{"compound": "Ta₃W₁₃", "space_group": "Pm3̄m", "system": "(110) surface, slab: large", "method": "DFT-r2SCAN", "H adsorption energy (r2SCAN) [eV]": -0.96, "Cl adsorption energy (r2SCAN) [eV]": -2.14, "difference in adsorption energies (H minus Cl) at the r²SCAN level [eV]": 1.18}
{"compound": "BiMnO₃", "space_group": "Pnma", "system": "(100) surface", "method": "DFT-r2SCAN", "H adsorption energy (r2SCAN) [eV]": -1.08}